{"formula": "RuBi4Cl2", "sg": "I4/m", "xc": "r2SCAN+rVV10", "calculated minimum vertical band gap in the presence of SOC [eV]": 0.77}
{"formula": "Tl2SrZrSe4", "sg": "P2/m", "xc": "r2SCAN+rVV10", "effective electron mass in the b direction [mₑ]": 0.27, "electron eff. mass (3° off the (100) normal) [mₑ]": 12, "electron m* at 3° relative to the c axis [mₑ]": 31}
{"formula": "KGeAs", "sg": "R3m", "xc": "PBEsol", "mean atomic volume [Å3/atom]": 27}
{"formula": "AuSeO3", "sg": "P-1", "xc": "r2SCAN + spin-orbit coupling", "remark": "The undoped crystal's own electrons and holes change the coefficient by 10 μV/K or more up to 10¹⁸ per cm³ at 900 K, and the second set's often at heavier doping and lower temperature too. Those values hang on the gap, and on giving electrons and holes the same relaxation time. r2SCAN usually makes a gap too narrow. HSE06 gives these bands a gap of 2.17 eV", "intrinsic conductivity per unit relaxation time (σ/τ) at T = 600 K [×10¹⁸ per Ω m s]": 6.1e-05, "intrinsic conductivity per unit relaxation time (σ/τ) at T = 900 K [×10¹⁸ per Ω m s]": 0.0049}